Simulation summary

| Crystal | Symmetry | Theory | Result |
|---|---|---|---|
| LiCuGa2Se2S2 | C2 | r2SCAN+rVV10 | cell volume V 326.9 Å³; number of formula units Z 2 |
| Cd2SSe | Pmn21 | GGA-PBEsol | cell volume V 210.7 Å³; number of formula units Z 2 |
| PtCu4 | R-3m | MEAM (force field) | cell volume V (hexagonal axes, Z = 3) 191.2 Å³; volume per atom 12.75 Å³ |
| La3N2Se | C2/m | MACE-MPA-0 (machine-learned potential) | cell volume V (12 atoms) 259.3 Å³ |
| kesterite Cu2BeSnSe4 | - | r²SCAN | cell volume V (Z = 2) 345.1 Å³ |
| K2NiF4-type Sr2CoO4 | - | r²SCAN | cell volume V (14 atoms) 178.6 Å³ |
| Al2NP | P-4m2 | GGA-PBEsol | cell volume V (4 atoms) 59.31 Å³; volume per atom 14.83 Å³ |
| NbFe2 | I4/mmm | r²SCAN | cell volume V 82.44 Å³; number of atoms in the cell 6; volume per atom 13.74 Å³ |
| Sr3Cr2S6 | R-3c | r²SCAN | cell volume V (hexagonal axes) 1422 Å³; number of atoms in the cell 66 |
| Tl3Ga3Se5Te | Cm | r2SCAN+rVV10 | cell volume V 685.1 Å³; number of formula units Z 2; volume per atom 28.55 Å³ |
| CaGaO2Cl | C2/m | r2SCAN+rVV10 | cell volume V 316.4 Å³; number of atoms in the cell 20 |
| ZnPb2S3 | Immm | GGA-PBEsol | cell volume V (12 atoms) 268.3 Å³ |